Computed values

At the r2SCAN+rVV10 level, Na2CuPuCl8 (space group P-1) shows a DOS effective mass m*_DOS (holes) of 5.9 m₀, an effective valence band density of states (300 K) of 3.6e+20 per cm³, a splitting between the top valence band and the next same-spin band of 0.11 eV and an energy distance to the opposite-spin VBM of 0.04 eV.
According to r2SCAN+rVV10, GaSeBr (space group Pmn21) has a DOS effective mass m*_DOS (holes) of 2.7 m₀, an effective valence band density of states (300 K) of 1.1e+20 per cm³ and an E(VB) − E(VB−1) of 0.14 eV.
At the r2SCAN+rVV10 level, Li2Te2O5 (space group P21/c) shows a DOS effective mass m*_DOS (holes) of 8.0 m₀, an effective valence band density of states (300 K) of 5.6e+20 per cm³ and an E(VB) − E(VB−1) of 0.00 eV.